Computed values

compound, symmetry, system, functional, result
PbSnSSe, P2/m, "-1.5% uniaxial strain along [100], other dimensions held", DFT-PBEsol, lowest zone-center optical phonon frequency (negative if imaginary) -29.33 cm⁻¹
Lu5GaS9, P-1, Mg on Ga's site, r2SCAN with HSE06 band edges, "zero-phonon energy for electron capture at a centre of charge 0 2.12 eV; Franck–Condon shift for electron capture at charge 0 0.63 eV; average vibrational quantum for electron capture by a centre of charge 0 27 meV; Huang–Rhys factor S (lower bound, electron capture, q = 0) 23.9; classical electron capture barrier for charge state 0 0.87 eV; PL peak position for radiative electron capture by the 0 charge state 1.48 eV"